PbGeO3 (Pmmn, no. 59) | SCAN | lowest photon energy hν with α ≥ 10 μm⁻¹ 3.747 eV | reflectance at 589 nm 16.65 % | real refractive index (589 nm) 2.379 | optical extinction coefficient at a wavelength of 589 nm 0.000 | real refractive index (193 nm) 2.339 | optical extinction coefficient at a wavelength of 193 nm 1.196 [measured: PbGeO3 (phase not stated): refractive index = 2.042 (mean index)]
Cs2(NO2)(NO3) (Ima2, no. 46) | r2SCAN meta-GGA | bulk modulus 19 GPa
Mo7Rh (P4/mmm, no. 123) | MACE-MPA-0 (machine-learned potential) | lowest Γ-point phonon frequency excluding acoustic modes (imaginary reported as negative) 50.84 cm-1
SrPdO3 (P63mc, no. 186) | r2SCAN meta-GGA | cell volume per atom 13.9 Å3/atom
RhPtCuAl (F-43m, no. 216) | r2SCAN meta-GGA | Fermi-level DOS including spin-orbit effects 0.36 per eV per atom | cohesive energy including spin-orbit coupling 5.16 eV per atom
amorphous Al0.6Ca0.4O1.3 on GaN | r2SCAN meta-GGA (remark: a learned potential made the glass) | ρ (insulator) 2.80 g/cc | ε_inf (insulator) 2.75
MgMoN2(0001) (P63/mmc) covered by Au(111) (Fm-3m) | r²SCAN+rVV10 with HSE06 band edges (remark: this method failed a lab check: a barrier's change between two metals on one substrate) | Schottky barrier to the conduction band 1.55 eV | Schottky barrier to the valence band -0.271 eV
Ni6IrCu2 (C2/m, no. 12) | r2SCAN meta-GGA | magnetic moment at the Ir site 0.32 μB | magnetic moment at the Cu site 0.04 μB
RbAg2F3 (Pmmn, no. 59) | r2SCAN meta-GGA | distance to the convex hull 33 meV atom⁻¹ | cohesive energy Ec 3.24 eV per atom | density 5.76 g/cc
Zr2Co3Ge (R-3m) | r2SCAN meta-GGA | spectral width of the indefinite-permittivity range 0.00 eV | ⟨ε2^inter⟩ (800–2500 nm) 43
CoTaO3 (R-3, no. 148) | BLYP (remark: doubtful: it includes the strain energy of another functional's geometry) | formation enthalpy -2.05 eV per atom
La3AuIn2 (P4/mmm, no. 123) | r2SCAN meta-GGA | density of electronic states at εF 0.77 per eV per atom
Ir2PtNi (I-4m2, no. 119) | HSEsol | lowest Γ-point phonon frequency excluding acoustic modes (imaginary reported as negative) 147.8 cm-1
La2Mg4CoIr (Amm2, no. 38) | r2SCAN meta-GGA | EFG tensor eigenvalue Vzz for Co -4.38 ×10²¹ V/m² | magnitude of the Co quadrupole coupling constant 44.5 MHz | max. NQR freq. (Co) 9.28 MHz
La2Cu3Zn5 (Ibam, no. 72) | r2SCAN meta-GGA | EFG tensor eigenvalue Vzz for La 1.70 ×10²¹ V/m² | EFG asymmetry parameter η at the La site 0.48 | magnitude of the La quadrupole coupling constant 8.45 MHz | max. NQR freq. (La) 1.77 MHz
W7MoSe16 (P-6m2, no. 187), electrons | r²SCAN with spin–orbit coupling (remark: The undoped crystal's own electrons and holes change the coefficient by 10 μV/K or more up to 10¹⁸ per cm³ at 900 K, and the second set's often at heavier doping and lower temperature too. Those values hang on the gap, and on giving electrons and holes the same relaxation time. r2SCAN usually makes a gap too narrow. HSE06 gives these bands a gap of 1.40 eV) | Seebeck coefficient (1e+18 cm⁻³ doping, 600 K) -669 μV/K | Seebeck coefficient (1e+19 cm⁻³ doping, 600 K) -471 μV/K | Seebeck coefficient (1e+20 cm⁻³ doping, 600 K) -277 μV/K | Seebeck coefficient (1e+21 cm⁻³ doping, 600 K) -115 μV/K
CaPdF6(01-12) (R-3) with a Pt3Te4(0001) (R-3m) overlayer | r²SCAN+rVV10 | smallest cross-interface atomic separation 2.53 angstrom | potential step due to the interface dipole -1.60 eV
MgHg2ZnTe4 (I-42m, no. 121) | PET-OMat-S (machine-learned potential) | isotropic shear modulus μ (Hill approximation) 15.02 GPa | VRH-averaged elastic modulus E 39.54 GPa | c11 48.39 GPa | c12 30.28 GPa | c13 29.74 GPa | c33 45.99 GPa
double perovskite Ba2CaTeO6 | r2SCAN meta-GGA | mean Bader basin volume V_Bader of Ba 23.0 Å³ | mean Bader basin volume V_Bader of Ca 10.8 Å³ | mean Bader basin volume V_Bader of Te 8.2 Å³ | mean Bader basin volume V_Bader of O 13.9 Å³
TiV3Se8 (R-3m, no. 166) | r²SCAN+rVV10 | EFG tensor eigenvalue Vzz for Ti -3.56 ×10²¹ V/m² | EFG asymmetry parameter η at the Ti site 0.00 | magnitude of the Ti quadrupole coupling constant 21.3 MHz | max. NQR freq. (Ti) 4.55 MHz | EFG tensor eigenvalue Vzz for V 3.83 ×10²¹ V/m² | EFG asymmetry parameter η at the V site 0.53
RbK3Na2As2 (P3m1, no. 156) | N12-SX | effective mass of electrons 0.13 m0
BaSrTi2O6(100) (I4mm) [perovskite (110)] with a TaB2(0001) (P6/mmm) overlayer | r²SCAN+rVV10 (remark: this method failed a lab check: work of separation) | ideal work of separation (W_sep) 2.12 J/m2
C8H12O4S (P21) | r²SCAN+rVV10 | cell volume per atom 8.8 Å3/atom
Ce3Ni2Sn7 (Cmmm, no. 65) | r2SCAN meta-GGA | 450 nm reflectance 50 % | 550 nm reflectance 55 % | 633 nm reflectance 57 % | 650 nm reflectance 57 %
Ac2BiIrO8 (P-1) | r2SCAN meta-GGA | electron effective mass mn* (density of states) 10 m0 | conduction band effective density of states Nc at 300 K 8.2e+20 per cm³ | energy difference from the first conduction band to the next with the same spin 0.13 eV | effective mass (holes) 11 m0 | valence band DOS mass 10 m0 | valence-band effective DOS at 300 K 7.9e+20 per cm³
La2IrZnC (P4/mmm, no. 123) | r2SCAN meta-GGA | magnitude of the Zn quadrupole coupling constant 9.14 MHz | max. NQR freq. (Zn) 2.74 MHz | EFG tensor eigenvalue Vzz for C -3.97 ×10²¹ V/m² | EFG asymmetry parameter η at the C site 0.00
Li2BF5 (Fddd, no. 70), Si_B, substituted fraction x = 1/4 | r2SCAN meta-GGA | total magnetization of the cell 1 μB | maximum local spin moment 0.293 μB
Zn2NBr (Pna21, no. 33) | r²SCAN with spin–orbit coupling | valence-band spin-splitting energy 0.00 meV | spin-splitting energy ΔE (CB) 0.00 meV
Sr2Fe(CN)2 (Ibam) | r2SCAN meta-GGA | effective mass of electrons 2.10 m0
Mo(110) coating on MgWO4(−111) | r²SCAN+rVV10 (remark: this method failed a lab check: a work of adhesion's change between two substrates) | separation work 1.76 J/m2 | work of adhesion (capped at twice the metal surface energy) 1.76 J/m2 | contact angle 118 deg
SrCaO2 (P4/mmm), 1 + 1 superlattice | r2SCAN meta-GGA | calculated band gap 3.83 eV
Ho3ScO6 (R-3, no. 148) | r2SCAN meta-GGA | G-modulus 71.1 GPa | E 186 GPa | Poisson's ratio ν 0.31 | density 7.63 g/cc | B 164 GPa | universal anisotropy index A^U 0.27